orthorhombic VO2F (space group Pnma), at 600 K by r2SCAN+rVV10 => κ_lat (b axis) 5.0 W m⁻¹ K⁻¹
monoclinic NiAgF6 (space group P21/c), at 300 K by r2SCAN+U => lattice thermal conductivity along the a axis 6.8 W m⁻¹ K⁻¹, κ_lat (b axis) 7.8 W m⁻¹ K⁻¹, c-axis phonon thermal conductivity k_ph 6.8 W m⁻¹ K⁻¹
rhombohedral Cr8Mn3ZnS16 (space group R3m), at 600 K by r²SCAN => lattice thermal conductivity 7.2 W m⁻¹ K⁻¹, k_L (no isotope scattering) 7.3 W m⁻¹ K⁻¹, lattice thermal conductivity at a crystallite size of 100 nm 4.3 W m⁻¹ K⁻¹, thermal diffusivity of the lattice 3.3 mm²/s, volumetric heat capacity at constant volume 2.20 MJ/(m³ K), heat-capacity-weighted anharmonic linewidth (% of frequency) 1.4
monoclinic KZn4B3O9 (space group P2/c), at 300 K by r²SCAN => lattice thermal conductivity 0.91 W m⁻¹ K⁻¹, k_L (no isotope scattering) 0.92 W m⁻¹ K⁻¹, lattice thermal conductivity at a crystallite size of 100 nm 0.87 W m⁻¹ K⁻¹, volumetric heat capacity at constant volume 2.21 MJ/(m³ K)
galaxite (Al2MnO4), at 300 K by r2SCAN+U => lattice thermal conductivity 19 W m⁻¹ K⁻¹, k_L (no isotope scattering) 19 W m⁻¹ K⁻¹, lattice thermal conductivity at a crystallite size of 100 nm 11 W m⁻¹ K⁻¹, thermal diffusivity of the lattice 6.5 mm²/s, volumetric heat capacity at constant volume 2.90 MJ/(m³ K), heat-capacity-weighted anharmonic linewidth (% of frequency) 1.1
kotoite (Mg3B2O6), at 300 K by r²SCAN => lattice thermal conductivity along the a axis 14 W m⁻¹ K⁻¹, κ_lat (b axis) 12 W m⁻¹ K⁻¹, c-axis phonon thermal conductivity k_ph 10 W m⁻¹ K⁻¹
orthorhombic MgLa2S4 (space group Pnma), at 300 K by r2SCAN+rVV10 => lattice thermal conductivity along the a axis 1.7 W m⁻¹ K⁻¹, κ_lat (b axis) 3.2 W m⁻¹ K⁻¹, c-axis phonon thermal conductivity k_ph 2.6 W m⁻¹ K⁻¹
orthorhombic WOF3 (space group P212121), at 600 K by r2SCAN+U => lattice thermal conductivity 1.4 W m⁻¹ K⁻¹, k_L (no isotope scattering) 1.4 W m⁻¹ K⁻¹, lattice thermal conductivity at a crystallite size of 100 nm 1.3 W m⁻¹ K⁻¹, thermal diffusivity of the lattice 0.47 mm²/s, volumetric heat capacity at constant volume 2.95 MJ/(m³ K), heat-capacity-weighted anharmonic linewidth (% of frequency) 6.0
monoclinic CrGaInF6 (space group C2), at 300 K by r2SCAN+U => lattice thermal conductivity along the a axis 0.82 W m⁻¹ K⁻¹, κ_lat (b axis) 0.94 W m⁻¹ K⁻¹, c-axis phonon thermal conductivity k_ph 0.46 W m⁻¹ K⁻¹
RhAsP (space group P21/c), at 600 K by r²SCAN => lattice thermal conductivity 17 W m⁻¹ K⁻¹, k_L (no isotope scattering) 17 W m⁻¹ K⁻¹, lattice thermal conductivity at a crystallite size of 100 nm 10 W m⁻¹ K⁻¹, thermal diffusivity of the lattice 7.0 mm²/s, volumetric heat capacity at constant volume 2.46 MJ/(m³ K), heat-capacity-weighted anharmonic linewidth (% of frequency) 0.71
monoclinic GdBaCl5 (space group C2/c), at 300 K by r2SCAN+rVV10 => lattice thermal conductivity along the a axis 0.99 W m⁻¹ K⁻¹, κ_lat (b axis) 0.68 W m⁻¹ K⁻¹, c-axis phonon thermal conductivity k_ph 1.0 W m⁻¹ K⁻¹
tetragonal GaCo2Nb2Sb (space group I-42d), at 300 K by r²SCAN => lattice thermal conductivity along the a axis 19 W m⁻¹ K⁻¹, κ_lat (b axis) 19 W m⁻¹ K⁻¹, c-axis phonon thermal conductivity k_ph 18 W m⁻¹ K⁻¹
monoclinic ErLiP4O12 (space group C2/c), at 300 K by r²SCAN => lattice thermal conductivity along the a axis 2.9 W m⁻¹ K⁻¹, κ_lat (b axis) 2.4 W m⁻¹ K⁻¹, c-axis phonon thermal conductivity k_ph 2.4 W m⁻¹ K⁻¹
tetragonal InMg2AgTe4 (space group I-42m), at 300 K by r2SCAN+rVV10 => lattice thermal conductivity 2.5 W m⁻¹ K⁻¹, k_L (no isotope scattering) 2.6 W m⁻¹ K⁻¹, lattice thermal conductivity at a crystallite size of 100 nm 1.4 W m⁻¹ K⁻¹, thermal diffusivity of the lattice 2.1 mm²/s, volumetric heat capacity at constant volume 1.19 MJ/(m³ K), heat-capacity-weighted anharmonic linewidth (% of frequency) 1.7
tetragonal ScGeSbO6 (space group P42nm), at 300 K by r²SCAN => lattice thermal conductivity 20 W m⁻¹ K⁻¹, k_L (no isotope scattering) 21 W m⁻¹ K⁻¹, lattice thermal conductivity at a crystallite size of 100 nm 11 W m⁻¹ K⁻¹, thermal diffusivity of the lattice 7.4 mm²/s, volumetric heat capacity at constant volume 2.73 MJ/(m³ K), heat-capacity-weighted anharmonic linewidth (% of frequency) 1.1
hexagonal AgSrP (space group P63/mmc), at 300 K by r²SCAN => lattice thermal conductivity 3.8 W m⁻¹ K⁻¹, k_L (no isotope scattering) 3.8 W m⁻¹ K⁻¹, lattice thermal conductivity at a crystallite size of 100 nm 3.0 W m⁻¹ K⁻¹, thermal diffusivity of the lattice 2.2 mm²/s, volumetric heat capacity at constant volume 1.69 MJ/(m³ K), heat-capacity-weighted anharmonic linewidth (% of frequency) 1.3
tetragonal PdDy2BaO5 (space group P4/mbm), at 600 K by r²SCAN => lattice thermal conductivity along the a axis 1.7 W m⁻¹ K⁻¹, κ_lat (b axis) 1.7 W m⁻¹ K⁻¹, c-axis phonon thermal conductivity k_ph 2.2 W m⁻¹ K⁻¹
Zr2TiO6 (space group P42/mnm), at 300 K by r²SCAN => lattice thermal conductivity 4.6 W m⁻¹ K⁻¹, k_L (no isotope scattering) 4.7 W m⁻¹ K⁻¹, lattice thermal conductivity at a crystallite size of 100 nm 3.9 W m⁻¹ K⁻¹, thermal diffusivity of the lattice 1.7 mm²/s, volumetric heat capacity at constant volume 2.66 MJ/(m³ K), heat-capacity-weighted anharmonic linewidth (% of frequency) 5.1
rhombohedral AlYO3 (space group R-3c), at 300 K by r²SCAN => lattice thermal conductivity along the a axis 3.7 W m⁻¹ K⁻¹, κ_lat (b axis) 3.7 W m⁻¹ K⁻¹, c-axis phonon thermal conductivity k_ph 4.6 W m⁻¹ K⁻¹ [experiment: AlYO3 (orthorhombic, Pnma): thermal conductivity 11 W/(m K) (single crystal, 300 K, undoped), thermal conductivity 11 W/(m K)]
Mg2NiCr3S8 (space group R-3m), at 300 K by r²SCAN (remark: metallic, and in good metals electrons carry most of the heat; the lattice part leaves out scattering by electrons, so may be too high) => lattice thermal conductivity along the a axis 6.8 W m⁻¹ K⁻¹, κ_lat (b axis) 6.8 W m⁻¹ K⁻¹, c-axis phonon thermal conductivity k_ph 4.6 W m⁻¹ K⁻¹
orthorhombic ZnCaSrP2 (space group Cmc21), at 300 K by r²SCAN => lattice thermal conductivity 3.2 W m⁻¹ K⁻¹, k_L (no isotope scattering) 3.2 W m⁻¹ K⁻¹, lattice thermal conductivity at a crystallite size of 100 nm 2.2 W m⁻¹ K⁻¹, thermal diffusivity of the lattice 1.9 mm²/s, volumetric heat capacity at constant volume 1.65 MJ/(m³ K), heat-capacity-weighted anharmonic linewidth (% of frequency) 2.1
GaSCl (space group Pmn21), at 300 K by r2SCAN+rVV10 => lattice thermal conductivity along the a axis 6.7 W m⁻¹ K⁻¹, κ_lat (b axis) 0.77 W m⁻¹ K⁻¹, c-axis phonon thermal conductivity k_ph 2.4 W m⁻¹ K⁻¹
orthorhombic TiSmO3, at 300 K by r2SCAN+U => lattice thermal conductivity along the a axis 6.4 W m⁻¹ K⁻¹, κ_lat (b axis) 6.0 W m⁻¹ K⁻¹, c-axis phonon thermal conductivity k_ph 6.2 W m⁻¹ K⁻¹
NiIr2F9 (space group P321), at 300 K by r2SCAN+U => lattice thermal conductivity along the a axis 3.5 W m⁻¹ K⁻¹, κ_lat (b axis) 3.5 W m⁻¹ K⁻¹, c-axis phonon thermal conductivity k_ph 5.0 W m⁻¹ K⁻¹
rhombohedral SnFeCo2O6 (space group R3), at 600 K by r2SCAN+U => lattice thermal conductivity 6.4 W m⁻¹ K⁻¹, k_L (no isotope scattering) 6.4 W m⁻¹ K⁻¹, lattice thermal conductivity at a crystallite size of 100 nm 4.3 W m⁻¹ K⁻¹, thermal diffusivity of the lattice 1.7 mm²/s, volumetric heat capacity at constant volume 3.71 MJ/(m³ K), heat-capacity-weighted anharmonic linewidth (% of frequency) 2.8
monoclinic Be2La2O5 (space group C2/c), at 600 K by r²SCAN => lattice thermal conductivity 1.9 W m⁻¹ K⁻¹, k_L (no isotope scattering) 1.9 W m⁻¹ K⁻¹, lattice thermal conductivity at a crystallite size of 100 nm 1.8 W m⁻¹ K⁻¹, thermal diffusivity of the lattice 0.57 mm²/s, volumetric heat capacity at constant volume 3.28 MJ/(m³ K), heat-capacity-weighted anharmonic linewidth (% of frequency) 7.5
TiCr5Ga2 (space group P-4m2), at 600 K by r²SCAN (remark: metallic, and in good metals electrons carry most of the heat; the lattice part leaves out scattering by electrons, so may be too high) => lattice thermal conductivity along the a axis 6.0 W m⁻¹ K⁻¹, κ_lat (b axis) 6.0 W m⁻¹ K⁻¹, c-axis phonon thermal conductivity k_ph 5.3 W m⁻¹ K⁻¹
melilite-type Be2Er2GeO7, at 600 K by r²SCAN => lattice thermal conductivity 2.5 W m⁻¹ K⁻¹, k_L (no isotope scattering) 2.5 W m⁻¹ K⁻¹, lattice thermal conductivity at a crystallite size of 100 nm 2.0 W m⁻¹ K⁻¹, thermal diffusivity of the lattice 0.72 mm²/s, volumetric heat capacity at constant volume 3.45 MJ/(m³ K), heat-capacity-weighted anharmonic linewidth (% of frequency) 5.2
triclinic Ag2AsPS4 (space group P1), at 300 K by r2SCAN+rVV10 => lattice thermal conductivity along the a axis 1.0 W m⁻¹ K⁻¹, κ_lat (b axis) 0.95 W m⁻¹ K⁻¹, c-axis phonon thermal conductivity k_ph 1.6 W m⁻¹ K⁻¹
orthorhombic SnLa2O2S3 (space group Pnma), at 300 K by r²SCAN => lattice thermal conductivity along the a axis 2.6 W m⁻¹ K⁻¹, κ_lat (b axis) 1.1 W m⁻¹ K⁻¹, c-axis phonon thermal conductivity k_ph 2.4 W m⁻¹ K⁻¹
hexagonal YGaO3 (space group P63cm), at 300 K by r²SCAN => lattice thermal conductivity 11 W m⁻¹ K⁻¹, k_L (no isotope scattering) 11 W m⁻¹ K⁻¹, lattice thermal conductivity at a crystallite size of 100 nm 5.8 W m⁻¹ K⁻¹, thermal diffusivity of the lattice 4.3 mm²/s, volumetric heat capacity at constant volume 2.63 MJ/(m³ K), heat-capacity-weighted anharmonic linewidth (% of frequency) 2.8
cubic SnRh (space group P213), at 600 K by r²SCAN (remark: metallic, and in good metals electrons carry most of the heat; by r2SCAN, their part is 15 W/(m K) at 300 K; the lattice part leaves out scattering by electrons, so may be too high) => lattice thermal conductivity 1.7 W m⁻¹ K⁻¹, k_L (no isotope scattering) 1.7 W m⁻¹ K⁻¹, lattice thermal conductivity at a crystallite size of 100 nm 1.5 W m⁻¹ K⁻¹, thermal diffusivity of the lattice 0.69 mm²/s, volumetric heat capacity at constant volume 2.40 MJ/(m³ K), heat-capacity-weighted anharmonic linewidth (% of frequency) 3.8